Calculated properties

La5InS4 in I4/m; r2SCAN+rVV10; electric field gradient V_zz at In: 6.90 ×10²¹ V/m²; In-site field-gradient asymmetry parameter: 0.00; In NQCC (absolute value): 129 MHz; highest nuclear quadrupole resonance frequency of indium: 21.5 MHz; electric field gradient V_zz at S: -0.67 ×10²¹ V/m²; S-site field-gradient asymmetry parameter: 0.17
monoclinic Cd2 O6 Sc1 Ta1 in P21/c, #14; r²SCAN; electric field gradient V_zz at Cd: -6.30 ×10²¹ V/m²; Cd-site field-gradient asymmetry parameter: 0.11; electric field gradient V_zz at Sc: 1.31 ×10²¹ V/m²; Sc-site field-gradient asymmetry parameter: 0.51; Sc NQCC (absolute value): 6.99 MHz; highest nuclear quadrupole resonance frequency of scandium: 1.46 MHz
C11H14Cl2O in P21; r2SCAN+rVV10; electric field gradient V_zz at O: -17.8 ×10²¹ V/m²; O-site field-gradient asymmetry parameter: 0.25; O NQCC (absolute value): 11.0 MHz; highest nuclear quadrupole resonance frequency of oxygen: 3.27 MHz
orthorhombic At1 Br2 Zr1 in Ama2, #40; r2SCAN+rVV10; electric field gradient V_zz at Zr: -11.7 ×10²¹ V/m²; Zr-site field-gradient asymmetry parameter: 0.14; Zr NQCC (absolute value): 49.8 MHz; highest nuclear quadrupole resonance frequency of zirconium: 14.9 MHz; electric field gradient V_zz at At: 41.2 ×10²¹ V/m²; At-site field-gradient asymmetry parameter: 0.84
monoclinic Ga2 O1 Sr8 in C2/m, #12; r2SCAN+rVV10; electric field gradient V_zz at Ga: 1.82 ×10²¹ V/m²; Ga-site field-gradient asymmetry parameter: 0.69; Ga NQCC (absolute value): 7.52 MHz; highest nuclear quadrupole resonance frequency of gallium: 4.05 MHz; electric field gradient V_zz at O: -3.69 ×10²¹ V/m²; O-site field-gradient asymmetry parameter: 0.54
NbSiAs in P4/nmm; r²SCAN; electric field gradient V_zz at Nb: -4.73 ×10²¹ V/m²; Nb-site field-gradient asymmetry parameter: 0.00; Nb NQCC (absolute value): 36.6 MHz; highest nuclear quadrupole resonance frequency of niobium: 6.10 MHz; electric field gradient V_zz at Si: -4.35 ×10²¹ V/m²; Si-site field-gradient asymmetry parameter: 0.00
La4GeSbN in Cmcm; r2SCAN+rVV10; electric field gradient V_zz at Ge: -3.66 ×10²¹ V/m²; Ge-site field-gradient asymmetry parameter: 0.26; Ge NQCC (absolute value): 17.3 MHz; highest nuclear quadrupole resonance frequency of germanium: 2.88 MHz; electric field gradient V_zz at Sb: -6.29 ×10²¹ V/m²; Sb-site field-gradient asymmetry parameter: 0.62
Mg4Co2In5 in P2/m; r²SCAN; electric field gradient V_zz at Co: -2.33 ×10²¹ V/m²; Co-site field-gradient asymmetry parameter: 0.37; Co NQCC (absolute value): 23.7 MHz; highest nuclear quadrupole resonance frequency of cobalt: 5.00 MHz
MgAuZnGa in R3m; r²SCAN; electric field gradient V_zz at Mg: -0.92 ×10²¹ V/m²; Mg-site field-gradient asymmetry parameter: 0.02; Mg NQCC (absolute value): 4.45 MHz; highest nuclear quadrupole resonance frequency of magnesium: 1.33 MHz; electric field gradient V_zz at Zn: 0.36 ×10²¹ V/m²; Zn-site field-gradient asymmetry parameter: 0.05
Rb2Th(BO3)2 in R-3m; r²SCAN; electric field gradient V_zz at O: -5.73 ×10²¹ V/m²; O-site field-gradient asymmetry parameter: 0.79; O NQCC (absolute value): 3.55 MHz; highest nuclear quadrupole resonance frequency of oxygen: 0.971 MHz
tetragonal Cu1 Ga2 Pd1 Y1 in I-4m2, #119; r²SCAN; electric field gradient V_zz at Pd: -1.38 ×10²¹ V/m²; Pd-site field-gradient asymmetry parameter: 0.00; Pd NQCC (absolute value): 22.0 MHz; highest nuclear quadrupole resonance frequency of palladium: 6.61 MHz; electric field gradient V_zz at Cu: 0.34 ×10²¹ V/m²; Cu-site field-gradient asymmetry parameter: 0.00
orthorhombic B3 Nb1 V1 in Cmcm, #63; r²SCAN; electric field gradient V_zz at Nb: 3.92 ×10²¹ V/m²; Nb-site field-gradient asymmetry parameter: 0.39; Nb NQCC (absolute value): 30.3 MHz; highest nuclear quadrupole resonance frequency of niobium: 4.99 MHz; electric field gradient V_zz at V: -2.70 ×10²¹ V/m²; V-site field-gradient asymmetry parameter: 0.20
tetragonal Ir4 La1 Si2 in P42/mnm, #136; r²SCAN; electric field gradient V_zz at La: -8.16 ×10²¹ V/m²; La-site field-gradient asymmetry parameter: 0.44; La NQCC (absolute value): 40.6 MHz; highest nuclear quadrupole resonance frequency of lanthanum: 8.53 MHz; electric field gradient V_zz at Si: 1.93 ×10²¹ V/m²
trigonal Bi1 Ir1 O6 Sn1 in P-31c, #163; r²SCAN; electric field gradient V_zz at Bi: -12.6 ×10²¹ V/m²; Bi-site field-gradient asymmetry parameter: 0.00; Bi NQCC (absolute value): 128 MHz; highest nuclear quadrupole resonance frequency of bismuth: 21.4 MHz; electric field gradient V_zz at Sn: 6.77 ×10²¹ V/m²; Sn-site field-gradient asymmetry parameter: 0.00
orthorhombic Bi1 C1 La3 in Pnma, #62; r2SCAN+rVV10; electric field gradient V_zz at C: -1.09 ×10²¹ V/m²; C-site field-gradient asymmetry parameter: 0.82; electric field gradient V_zz at Bi: -13.5 ×10²¹ V/m²; Bi-site field-gradient asymmetry parameter: 0.52; Bi NQCC (absolute value): 138 MHz; highest nuclear quadrupole resonance frequency of bismuth: 22.5 MHz
monoclinic Mn5 O12 Ti1 in C2/m, #12; r2SCAN+U+rVV10; electric field gradient V_zz at Ti: 5.31 ×10²¹ V/m²; Ti-site field-gradient asymmetry parameter: 0.00; Ti NQCC (absolute value): 31.7 MHz; highest nuclear quadrupole resonance frequency of titanium: 6.80 MHz